DFT-r2SCAN predicts that the (116) surface of Pd2Cu11Zn7 in I4/mmm has a WF of 4.62 eV. DFT-r2SCAN predicts that the Sc2SiS (010) surface in Cmcm, No. 63 (terminated by S over Sc) has a direction-averaged surface stress (tensile positive) of 2.0 N/m. HSE06+D3 gives BeTe in F-43m a formation energy of -0.45 eV atom⁻¹. r2SCAN+rVV10 predicts that Bi4ZnAg3Ba2 in P-4m2, No. 115 has a V_zz at the Ba nucleus of 2.31 ×10²¹ V/m², a quadrupole asymmetry parameter for barium of 0.57, a modulus of the barium nuclear quadrupole coupling e²Qq/h of 13.2 MHz, a highest nuclear quadrupole resonance frequency of barium of 6.93 MHz, a V_zz at the Zn nucleus of -0.92 ×10²¹ V/m² and a quadrupole asymmetry parameter for zinc of 0.00.